Simulation summary

1. Sr2B in C2/m: r2SCAN meta-GGA total magnetic moment per formula unit 0.1 μB
2. VSiCSn in Pmm2: DFT (PBEsol) (remark: another spin order may be lower) magnetic moment 2.76 μB per formula unit
3. RbVF3 in P63/mmc: r2SCAN meta-GGA net magnetic moment 0.00 μB per formula unit
4. U2W in P6/mmm: DFT (PBE) magnetic moment per formula unit 0.00 μB
5. Ti9In3O2 in C2/m: r2SCAN meta-GGA total spin moment per formula unit 0.00 μB
6. EuCoGa2 in Cmcm: r2SCAN meta-GGA net moment 6.4 μB per formula unit
7. Mg2TiO4 in P4122: r2SCAN meta-GGA total magnetic moment 0.00 μB per formula unit
8. FeCo2Ni in Fm-3m: r2SCAN meta-GGA magnetic moment 7.13 μB/formula unit
9. Hf6V8Fe8Si7 in Fm-3m: DFT (PBE) net moment 0.00 μB per formula unit
10. VFeRuIr in Pmmm: r2SCAN meta-GGA net moment 0.00 μB/formula unit
11. In2GeSiO6 in C2: HSE06 hybrid DFT total spin moment 0.00 μB per formula unit
12. PdNi2 in P-3m1: r2SCAN+rVV10 net magnetic moment per formula unit 1.88 μB
13. berthierite (FeSb2S4) in Pnma: HSE06+D3 (remark: D3 may have made this false; in its own antiferromagnetic order) magnetic moment 0.00 μB per formula unit
14. Ba2NiIrO6 in Fm-3m: DFT (PBE) magnetic moment 4.99 μB/formula unit
15. skutterudite CeRu4Sb12: r2SCAN meta-GGA (remark: in its own antiferromagnetic order) magnetic moment 0.00 μB/formula unit
16. Fe2Ni3 in R-3m: DFT (PBEsol) magnetic moment per formula unit 6.86 μB
17. HfRhP in Pnma: r2SCAN meta-GGA magnetic moment per formula unit 0.00 μB
18. Fe3Zn6Al4 in P63/mmc: DFT (PBE) total magnetic moment 0.00 μB/formula unit
19. K2Na2BeP2 in R-3m: r2SCAN+rVV10 net magnetic moment 0.00 μB per formula unit
20. Li2ZnV3O8 in P31c: r2SCAN meta-GGA (remark: another spin order may be lower) total spin moment per formula unit 3.00 μB
21. V3AlH in P42/mnm: r2SCAN meta-GGA magnetic moment per formula unit 0.00 μB
22. LiBa3Ru2O9 in Cmcm: r2SCAN meta-GGA total spin moment 0.00 μB/formula unit
23. CoNi5 in P4/mmm: r2SCAN-L magnetic moment 4.83 μB/formula unit
24. BaCrF6 in R-3m: SOGGA11 net magnetic moment 2.0 μB/formula unit
25. MgSiO3 in Pna21: r2SCAN0 net magnetic moment 0.00 μB per formula unit
26. Pd4CoIr7 in C2: WC (remark: another spin order may be lower) total spin moment 2.58 μB/formula unit
27. Gd2W3O12 in Pbcn: r2SCAN+U (remark: the magnetic order is undecided) total magnetic moment 0.00 μB/formula unit
28. LaMg3Pd2 in P6/mmm: r2SCAN meta-GGA total magnetic moment 0.5 μB/formula unit
29. Ir6Ga2B in Fm-3m: DFT (PBE) total spin moment per formula unit 0.00 μB
30. Nb18Mo2O51 in C2/m: DFT (PBEsol) total magnetic moment 0.00 μB/formula unit
31. SrCuP in P63/mmc: r2SCAN meta-GGA total magnetic moment 0.00 μB/formula unit
32. Sc3SiTe2 in R-3m: r2SCAN meta-GGA net magnetic moment 0.00 μB per formula unit